Ruddlesden–Popper Ba3Zr2O7
functional: r²SCAN
C_V at 50 K: 66 J/(mol K)
C_V at 100 K: 140 J/(mol K)
C_V at 200 K: 220 J/(mol K)
C_V at 298 K: 254 J/(mol K)
C_V at 600 K: 286 J/(mol K)
C_V at 1000 K: 294 J/(mol K)

ZrCoGa (space group P-62m, No. 189)
functional: r²SCAN
C_V at 50 K: 16.5 J/(mol K)
C_V at 100 K: 45.6 J/(mol K)
C_V at 200 K: 65.4 J/(mol K)
C_V at 298 K: 70.2 J/(mol K)
C_V at 600 K: 73.8 J/(mol K)
C_V at 1000 K: 74.4 J/(mol K)

PbPo (space group Fm-3m)
functional: r2SCAN+rVV10
C_V at 50 K: 39.4 J/(mol K)
C_V at 100 K: 46.8 J/(mol K)
C_V at 200 K: 49.0 J/(mol K)
C_V at 298 K: 49.6 J/(mol K)
C_V at 600 K: 49.8 J/(mol K)
C_V at 1000 K: 49.8 J/(mol K)

Cu2MgSnSe4 (space group I-42m, No. 121)
functional: r²SCAN
C_V at 50 K: 72.8 J/(mol K)
C_V at 100 K: 135.2 J/(mol K)
C_V at 200 K: 178.4 J/(mol K)
C_V at 298 K: 189.6 J/(mol K)
C_V at 600 K: 196.8 J/(mol K)
C_V at 1000 K: 198.4 J/(mol K)

BaCaCrF7 (space group P2/c)
functional: r2SCAN+U
C_V at 50 K: 45 J/(mol K)
C_V at 100 K: 108 J/(mol K)
C_V at 200 K: 181 J/(mol K)
C_V at 298 K: 212 J/(mol K)
C_V at 600 K: 239 J/(mol K)
C_V at 1000 K: 245 J/(mol K)

SrBi2O6 (space group P-31m, No. 162)
functional: r²SCAN
C_V at 50 K: 40.5 J/(mol K)
C_V at 100 K: 86.4 J/(mol K)
C_V at 200 K: 146.7 J/(mol K)
C_V at 298 K: 180.0 J/(mol K)
C_V at 600 K: 211.5 J/(mol K)
C_V at 1000 K: 219.6 J/(mol K)

Mg6GeO8 (space group Fm-3m, No. 225)
functional: r²SCAN
C_V at 50 K: 10 J/(mol K)
C_V at 100 K: 63 J/(mol K)
C_V at 200 K: 195 J/(mol K)
C_V at 298 K: 270 J/(mol K)
C_V at 600 K: 344 J/(mol K)
C_V at 1000 K: 363 J/(mol K)

Cu2SO4 (space group C2/c, No. 15)
functional: r²SCAN
C_V at 50 K: 37.8 J/(mol K)
C_V at 100 K: 67.2 J/(mol K)
C_V at 200 K: 100.8 J/(mol K)
C_V at 298 K: 122.5 J/(mol K)
C_V at 600 K: 154.0 J/(mol K)
C_V at 1000 K: 165.9 J/(mol K)

Ba4CaCu3O9 (space group Pm-3n, No. 223)
functional: r²SCAN
C_V at 50 K: 88 J/(mol K)
C_V at 100 K: 207 J/(mol K)
C_V at 200 K: 320 J/(mol K)
C_V at 298 K: 364 J/(mol K)
C_V at 600 K: 406 J/(mol K)
C_V at 1000 K: 416 J/(mol K)

rock salt TiC (space group Fm-3m, No. 225)
functional: r²SCAN
C_V at 50 K: 1.0 J/(mol K)
C_V at 100 K: 7.6 J/(mol K)
C_V at 200 K: 23.6 J/(mol K)
C_V at 298 K: 33.8 J/(mol K)
C_V at 600 K: 44.8 J/(mol K)
C_V at 1000 K: 48.0 J/(mol K)
experiment: heat capacity = 7.987 cal/(mol K) (B1)

RhHg2 (space group P4/mmm, No. 123)
functional: r²SCAN
C_V at 50 K: 39.3 J/(mol K)
C_V at 100 K: 60.3 J/(mol K)
C_V at 200 K: 70.5 J/(mol K)
C_V at 298 K: 72.9 J/(mol K)
C_V at 600 K: 74.4 J/(mol K)
C_V at 1000 K: 74.7 J/(mol K)

SbS2 (space group C2/m, No. 12)
functional: r2SCAN+rVV10
C_V at 50 K: 22.8 J/(mol K)
C_V at 100 K: 44.4 J/(mol K)
C_V at 200 K: 62.7 J/(mol K)
C_V at 298 K: 68.7 J/(mol K)
C_V at 600 K: 73.2 J/(mol K)
C_V at 1000 K: 74.1 J/(mol K)

Sc2SeS2 (space group Immm, No. 71)
functional: r²SCAN
C_V at 50 K: 25.5 J/(mol K)
C_V at 100 K: 65.5 J/(mol K)
C_V at 200 K: 102.5 J/(mol K)
C_V at 298 K: 113.5 J/(mol K)
C_V at 600 K: 122.0 J/(mol K)
C_V at 1000 K: 123.5 J/(mol K)

Ni3PtO2(BO3)2 (space group C2/m, No. 12)
functional: r2SCAN+U
C_V at 50 K: 21 J/(mol K)
C_V at 100 K: 78 J/(mol K)
C_V at 200 K: 174 J/(mol K)
C_V at 298 K: 230 J/(mol K)
C_V at 600 K: 304 J/(mol K)
C_V at 1000 K: 330 J/(mol K)

In3CrO6 (space group R-3)
functional: r2SCAN+U
C_V at 50 K: 25 J/(mol K)
C_V at 100 K: 73 J/(mol K)
C_V at 200 K: 152 J/(mol K)
C_V at 298 K: 193 J/(mol K)
C_V at 600 K: 233 J/(mol K)
C_V at 1000 K: 243 J/(mol K)

FeSnSbO6 (space group P4_2nm, No. 102)
functional: r2SCAN+U
C_V at 50 K: 16.2 J/(mol K)
C_V at 100 K: 58.5 J/(mol K)
C_V at 200 K: 126.0 J/(mol K)
C_V at 298 K: 164.7 J/(mol K)
C_V at 600 K: 205.2 J/(mol K)
C_V at 1000 K: 216.9 J/(mol K)